DFT results

At the r2SCAN level, Sr2Mn3Sb2O2 (space group I4/mmm) shows a N_4d(E_F) of Sr in states/(eV·Sr atom) of 0.11, a N_3d(E_F) of Mn in states/(eV·Mn atom) of 0.44, a N_5s(E_F) of Sb in states/(eV·Sb atom) of 0.002, a N_5p(E_F) of Sb in states/(eV·Sb atom) of 0.010 and a N_2p(E_F) of O in states/(eV·O atom) of 0.057.
At the r2SCAN+rVV10 level, tetragonal AsLa5S4 (space group I4/mmm) shows an occupation n_5d per La atom of 2.0, an occupation n_4f per La atom of 0.2, a band center ε_4f − E_F of occupied La states of -2.39 eV, an occupation n_4s per As atom of 1.4, a band center ε_4s − E_F of occupied As states of -10.52 eV and an occupation n_4p per As atom of 3.7.